First-principles data

CaCo(PO4)2 (C2/m) / r2SCAN+U / plasma frequency: 1.03 eV / RMS Fermi velocity: 1.37 ×10⁵ m/s / resistivity–mean free path product (ρλ): 71.8 ×10⁻¹⁶ Ω m² / lowest plasma frequency ω_p: 0.57 eV / ω_p,max: 1.23 eV / resistivity scaling figure of merit ρλ for the best axis: 54.9 ×10⁻¹⁶ Ω m²
Y2Ni2Te3O12 (C2/m) / r2SCAN+U / atomic volume: 14.3 A^3/atom
α-germanium, In-vacancy complex (In(Ge)–Vac(Ge)) / r²SCAN / E_bind (positive = bound) for In(Ge)⁻ + Vac(Ge)⁰ -> (In(Ge)–Vac(Ge))⁻: 1.34 eV / E_bind (positive = bound) for In(Ge)⁻ + Vac(Ge)⁻ -> (In(Ge)–Vac(Ge))²⁻: 1.16 eV / E_bind (positive = bound) for In(Ge)⁻ + Vac(Ge)²⁻ -> (In(Ge)–Vac(Ge))³⁻: 0.95 eV
Nb2Pt3S8 (Pbam) / r2SCAN shifted to the HSE06 gap / calculated excess of the optical onset over the energy gap: 0.27 eV / E_onset (direct absorption, α = 10/μm): 1.46 eV / direct contribution to the absorption coefficient at 589 nm: 23 per μm / ideal solar cell efficiency for a 0.5 μm thick absorber with direct absorption only: 23.9 %